DFT-r2SCAN predicts that CaZrGeO5 (space group C2/c) has a d_min(Ge–first shell) of 1.753 Å and a maximum distance from Ge to its first-shell neighbors of 1.758 Å.